| compound | symmetry | theory | bulk modulus B [GPa] |
|---|---|---|---|
| stannite Cu₂ZnGeTe₄ | - | PET-OMAD-S (machine-learned potential) | 54 |
| hexagonal Th₃CoNi₂Ga₃ | P6̄2m | r2SCAN meta-GGA | 113 |
| Bi2MgO6 | P42/mnm | r2SCAN+rVV10 | 147 |
| orthorhombic Sc₃ReC₄ | Immm | r2SCAN meta-GGA | 202 |